- (001)-oriented Cr2Zr surface (space group Cmcm, no. 63), terminated by a half layer of Cr over Zr: DFT-r2SCAN local moment on the chromium atoms nearest the surface 3.57 μ_B